Q: What does revPBE give for rutile tin dioxide (P42/mnm)?
A: The conventional cell volume is 79.18 Å³ and the number of atoms in the cell is 6.

Q: What does GGA-PBEsol give for orthorhombic TaWMo4CuIr (Pmm2)?
A: The conventional cell volume is 120.7 Å³ and the number of formula units Z is 1.

Q: What does r2SCAN meta-GGA give for tetragonal SnSi4C5 (I-4m2)?
A: The conventional cell volume is 227.2 Å³, the number of formula units Z is 2 and the volume per atom is 11.36 Å³.

Task: estimate the r2SCAN meta-GGA result for orthorhombic CsZnBS3 (Ama2).
Answer: conventional cell volume 589.4 Å³ and number of atoms in the cell 24